formula; symmetry; system; functional; remark; result
Y3CoBi; P21/m; -; r2SCAN+rVV10; -; volume 25.9 Å³ per atom
Ga6ZnSc; Cmmm; -; r2SCAN; -; "interband ε2 (0.5 eV) 182; interband ε2 (0.75 eV) 113; interband ε2 (1 eV) 69; interband ε2 (1.25 eV) 55; interband ε2 (1.5 eV) 48; interband ε2 (2 eV) 32"
PmNaS2; R-3m; -; r2SCAN; -; "mean Bader basin volume (Na) 9.5 Å³; mean Bader basin volume (Pm) 18.3 Å³; mean Bader basin volume (S) 34.2 Å³"
cubic Pt (111) on top of monoclinic SnNb2O6 (100); -; -; r2SCAN+rVV10 with HSE06 band edges; this method failed a lab check: a barrier's change between two metals on one substrate; "electron barrier 1.38 eV; hole barrier 1.10 eV"
RhCu5; P2/m; -; PBEsol; -; bulk modulus 186 GPa
normal spinel magnesium orthotitanate; -; -; r2SCAN; -; volume 10.5 Å³ per atom
InSrRb2Sb2; Ibam; -; r2SCAN+rVV10; -; "field gradient Vzz (Sb) -23.0 ×10²¹ V/m²; field gradient's asymmetry (Sb) 0.95; quadrupole coupling size (Sb) 302 MHz; highest NQR line (Sb) 80.4 MHz"
In3S4; I41/amd; Pt substituting for In (4-fold site), 1 in 12; PBEsol; -; substitution energy -0.10 eV
barium orthostannate (Ba2SnO4); P21/m; -; r2SCAN; doubtful; hole mass (harmonic mean over directions) 2.201 m_e
GaRu2V2; Cmcm; -; r2SCAN; -; "mean Bader charge (V) 0.92 e; mean Bader charge (Ru) -0.97 e; mean Bader charge (Ga) 0.12 e"
MgCa3; P4/mmm; -; r2SCAN; -; "field gradient Vzz (Mg) 0.11 ×10²¹ V/m²; field gradient's asymmetry (Mg) 0.00; quadrupole coupling size (Mg) 0.518 MHz; highest NQR line (Mg) 0.156 MHz"
Cu5Y4Ca; P4/mmm; -; r2SCAN; -; "colour CIELAB (L*) 70; colour CIELAB (a*) 3; colour CIELAB (b*) 11; colour CIELAB (C*) 11"
MoCrSr4O8; C2/m; temperature: 300 K; r2SCAN+U; -; "lattice thermal conductivity 5.5 W/(m K); isotopically pure lattice thermal conductivity 5.6 W/(m K); lattice thermal conductivity in 100 nm grains 3.9 W/(m K); lattice thermal diffusivity 2.2 mm²/s; isochoric heat capacity 2.48 MJ/(m³ K); heat capacity weighted anharmonic linewidth percent of frequency 2.4"
LaAgZnAs2; P3m1; -; r2SCAN+rVV10; -; formation energy -0.81 eV per atom
langasite-type NbFe3Sr3Si2O14; -; -; r2SCAN+U; -; "other spins edge below the valence band top 0.27 eV; other spins edge above the conduction band bottom 0.12 eV"
TaV2Ni6Hg3; Cmmm; -; PBEsol; without LO-TO splitting; highest zone-center phonon frequency 285 cm⁻¹
AgLaSrS2Se; Cmcm; -; AM05; -; mean electron effective mass 1.11 electron masses
Sr(BF4)Br; Pmn21; -; r2SCAN; -; "mean Bader charge (Sr) 1.71 e; mean Bader charge (B) 2.52 e; mean Bader charge (Br) -0.77 e; mean Bader charge (F) -0.86 e"
Zr2GaSi; P21/m; -; r2SCAN; -; "electrons per atom (filled shells, Zr 4d) 3.1; band centre from the Fermi level (filled shells, Zr 4d) -1.88 eV; electrons per atom (filled shells, Ga 4s) 1.1; band centre from the Fermi level (filled shells, Ga 4s) -6.89 eV; electrons per atom (filled shells, Ga 4p) 2.4; band centre from the Fermi level (filled shells, Ga 4p) -2.80 eV"
PdRhBaAs2; I-4m2; -; r2SCAN; -; "electrons per atom (filled shells, Ba 5p) 6.0; band centre from the Fermi level (filled shells, Ba 5p) -14.03 eV; electrons per atom (filled shells, Rh 4d) 8.4; band centre from the Fermi level (filled shells, Rh 4d) -2.80 eV; electrons per atom (filled shells, Pd 4d) 9.3; band centre from the Fermi level (filled shells, Pd 4d) -3.79 eV"
cubic Gd2Ti2O7 (110)/cubic Bi2Sn2O7 (110) heterostructure; -; -; r2SCAN+rVV10 with HSE06 band edges; 4f levels left out; valence offset (film less substrate) -0.44 eV
PdNbSi; Pnma; neutral V_{Nb}, under niobium-rich conditions; r2SCAN; -; "unrelaxed formation energy 2.55 eV; change of net moment 0.0 μB"
vanadium dioxyfluoride (VO2F); Cc; -; r2SCAN; -; "powder d 26.7 pm/V; largest d with pump and harmonic polarised alike 51.8 pm/V; Miller ratio 0.459 pm/V"
C6Br6; P21/c; -1.5% biaxial strain in the (100) plane; r2SCAN+D3(BJ)-ATM+SOC; -; hole mass (harmonic mean over directions) 2.260 m_e